DFT results

- cubic Tl₂O₃: r2SCAN meta-GGA formation energy per atom -0.8 eV atom⁻¹ [measured: formation enthalpy = -390.6 kJ/mol (298 K)]
- Ti3Mo2C2N3 (space group R3m), at 16 GPa: r2SCAN meta-GGA average volume per atom 9 Å³ per atom
- MgZnCo₄S₈ (space group F4̄3m): r2SCAN meta-GGA bulk-to-shear modulus ratio 2.10, vl 6.53 km/s, speed of sound (transverse waves) 3.53 km/s, Debye sound velocity vD 3.93 km/s, Debye temperature 463 K, glass limit of κ_lat 1.2 W/(m·K)
- Sr₂CaRh (space group Pnma): r2SCAN meta-GGA formation energy per atom -0.2 eV atom⁻¹
- Rh₂Pt (space group P3̄m1): r2SCAN meta-GGA interband contribution to ε2 at 0.5 eV 185, interband contribution to ε2 at 0.75 eV 90, interband contribution to ε2 at 1 eV 62, interband contribution to ε2 at 1.25 eV 50, interband contribution to ε2 at 1.5 eV 37, interband contribution to ε2 at 2 eV 28
- C₂₂H₃₀MnN₁₂O₈ (space group P1̄): r²SCAN+rVV10 valence-band separation Ev1 − Ev2 within the VBM spin channel 0.36 eV, energy separation between the spin-up and spin-down valence-band maxima 1.72 eV
- K₂SrThS₄ (space group P2/m): r²SCAN+rVV10 bulk modulus B0 41 GPa
- Mg2TeSe (space group I-42d), electrons: r²SCAN + spin-orbit coupling Seebeck coefficient α for a doping density of 1e+18/cm³ at 300 K -290 μV K⁻¹, Seebeck coefficient α for a doping density of 1e+19/cm³ at 300 K -119 μV K⁻¹, Seebeck coefficient α for a doping density of 1e+20/cm³ at 300 K -65 μV K⁻¹
- Ba₂InO₃Cl (space group P4/nmm): r2SCAN meta-GGA bulk modulus B0 72 GPa
- MgCoGa (space group Imma): r2SCAN meta-GGA plasma frequency 4.68 eV, rms electron group velocity at EF 5.73 ×10⁵ m/s, product of resistivity and mean free path 16.1 ×10⁻¹⁶ Ω m², minimum plasma frequency 4.24 eV, ωp,max 4.97 eV, ρλ product along the best axis 14.7 ×10⁻¹⁶ Ω m²
- Tm₂Ni₃Si₅ (space group Ibam): r2SCAN meta-GGA R(450 nm) 48 %, R(550 nm) 48 %, R(633 nm) 48 %, R(650 nm) 49 %
- ZrNiRhPt (space group Pmmm): r2SCAN meta-GGA principal EFG component Vzz at the Zr site 1.69 ×10²¹ V/m², electric field gradient asymmetry η at the zirconium nucleus 0.90, Zr quadrupolar coupling magnitude 7.19 MHz, highest-frequency Zr NQR line 1.93 MHz, principal EFG component Vzz at the Ni site -1.15 ×10²¹ V/m², electric field gradient asymmetry η at the nickel nucleus 0.65
- Sn3S2Se4, neutral Sn vacancy (next to 1 S and 5 Se) in a sheet, 27-atom cell, from the pure elements: MACE-MPA-0 (machine-learned potential) E_form 2.4 eV
- Y5ZrN6 (space group C2/m): r2SCAN meta-GGA total magnetic moment per atom 0.0 Bohr magnetons per atom
- La3Sb2Se (space group Immm): r²SCAN+rVV10 Re(ε) at 633 nm 9.2, absorptive part ε2 of the complex permittivity for 633 nm light 7.0
- CsCeIn2I6 (space group R3): HSE06 hybrid DFT calculated smallest direct gap 2.91 eV